Formula & Space group & System & experimental value & Functional & Remark & Result \\
\hline
KNiAsO4·H2O & Pmn21 & - & - & r2SCAN+U shifted to the HSE06 gap & - & direct-transition absorption onset at α = 1 × 10⁴ cm⁻¹ 5.49 eV; theoretical onset–gap separation (E_onset − E_gap) 0.36 eV; direct-transition absorption onset at α = 10 × 10⁴ cm⁻¹ 6.22 eV; α_direct at λ = 589 nm 0.00 per μm; limiting efficiency of a 0.5-micrometre-thick solar cell based on the direct absorption spectrum 0.0 % \\
Al2In3Ti3 & P-62m & (10-10) facet, 19.2 Å slab & - & AM05 & doubtful: it includes the strain energy of another functional's geometry & γ_surf 1.53 J/m^2 \\
orthorhombic ScAlN2 (010) [wurtzite (10-10)]/hexagonal boron nitride (0001) stack & - & - & - & r2SCAN+rVV10 with HSE06 band edges & - & valence band step from BN to ScAlN2 1.88 eV; conduction band step from BN to ScAlN2 0.570 eV \\
W4Ta & I4/m & - & - & DFT-r2SCAN & - & dNN(W–W) 2.75 Å; first-neighbor distance r(Ta–W) 2.78 Å \\
Ta2O5-ZrO2-Al2O3 glass (30.5 mol% ZrO2 and 11.9 mol% Al2O3, balance Ta2O5) & - & - & - & r2SCAN+rVV10 & a learned potential made the glass & dielectric constant (electronic part) 4.22; static dielectric constant 18.6 \\
Ti2RhSr3O9 & P-3m1 & - & - & DFT-r2SCAN & - & compression modulus 189 GPa \\
CoMgGe & P4/nmm & - & - & DFT-r2SCAN & With all its spins parallel, the crystal lies 0.62 meV per spin above this order in r2SCAN, which is far less than in the model. So its spins don't follow the model, and none of these values can be relied on & Curie–Weiss temperature -161 K \\
Zn3Ag2F8 & C2/m & substitutional sulfur impurity at the fluorine site (S_F), 4i site, fractional coordinates 0.1, 0, 0.67, growth regime where this defect forms most readily & - & r2SCAN with HSE06 band edges & further charges may be stable & defect formation enthalpy with the Fermi energy at midgap 1.63 eV \\
MgBaF4 & Cmc21 & - & MgBaF4 (Cmc21): static permittivity = 10 (film) & r2SCAN0 & - & total (electronic + ionic) dielectric constant 10.2 \\
Fr2MnF5 & P4/mmm & - & - & r2SCAN with spin–orbit coupling & - & Mn orbital moment for magnetization along the c axis -0.027 μB; orbital magnetic moment of manganese with spins along the a axis -0.004 μB \\
R3m ZrCl2(0001) on Immm Sr2PdO3(001) & - & - & - & r2SCAN+rVV10 & - & interfacial work of separation 0.321 J/m^2; minimum distance across the interface d_min 3.17 Å; interfacial dipole 0.276 eV \\
TiScLi2S4 & P2/m & - & - & DFT-r2SCAN & - & site-projected magnetic moment of Sc 0.04 μB; site-projected magnetic moment of Ti 0.75 μB \\